DFT results

1. Al15Si3P11 (Pmm2, no. 25): r²SCAN, for the best-conducting or the mean polarisation ħω_p of the lowest plasmon (most conductive polarisation or polarisation average) 0.89 eV
2. Y3Ge4 (Cmcm, no. 63): r²SCAN, for the best-conducting or the mean polarisation (remark: above a zero of ε1 at 0.67 eV that is too damped to count) ħω_p of the lowest plasmon (most conductive polarisation or polarisation average) 15.50 eV
3. AlB2-type yttrium disilicide: r²SCAN, for the best-conducting or the mean polarisation ħω_p of the lowest plasmon (most conductive polarisation or polarisation average) 15.88 eV
4. SnZnLa (P6_3/mmc, no. 194): r²SCAN, for the best-conducting or the mean polarisation (remark: above a zero of ε1 at 0.29 eV that is too damped to count) ħω_p of the lowest plasmon (most conductive polarisation or polarisation average) 12.68 eV